Compound & Space group & Functional & Result \\
\hline
FrK2At3 & P-3m1 & r²SCAN+rVV10 & shortest K–At bond length 3.61 Å; shortest Fr–At bond length 3.95 Å \\
Pd8Ga & I4/mmm & optPBE-vdW & DOS near E$_F$ (about ±0.2 eV) 1.188 states/eV per atom \\